Computed values

When Ba<sub>2</sub>YScS<sub>5</sub> (Cmc2<sub>1</sub>, No. 36) is calculated with r2SCAN+rVV10, the specific heat at constant volume at 298 K is 0.366 kJ/(kg K).

When LiBaF<sub>3</sub> (Pm-3m, No. 221) is calculated with r²SCAN, the specific heat at constant volume at 298 K is 0.542 kJ/(kg K).

When BiMn(BO<sub>3</sub>)<sub>2</sub> (P-1, No. 2) is calculated with r2SCAN+U, the specific heat at constant volume at 298 K is 0.427 kJ/(kg K).

When Dy<sub>2</sub>Zn(SO<sub>4</sub>)<sub>2</sub>(TeO<sub>3</sub>)<sub>2</sub> (P-1, No. 2) is calculated with r²SCAN, the specific heat at constant volume at 298 K is 0.397 kJ/(kg K).

When CsRbSnTeS<sub>2</sub> (C2/m, No. 12) is calculated with r2SCAN+rVV10, the specific heat at constant volume at 298 K is 0.270 kJ/(kg K).

We ran r2SCAN+U on mullite-type GdMn<sub>2</sub>O<sub>5</sub> and found that its specific heat at constant volume at 298 K is 0.426 kJ/(kg K).

When monazite-type YPO<sub>4</sub> is calculated with r²SCAN, the specific heat at constant volume at 298 K is 0.537 kJ/(kg K).

When Ta<sub>4</sub>Rh<sub>5</sub>Sb<sub>5</sub> (I-4, No. 82) is calculated with r²SCAN, the specific heat at constant volume at 298 K is 0.179 kJ/(kg K).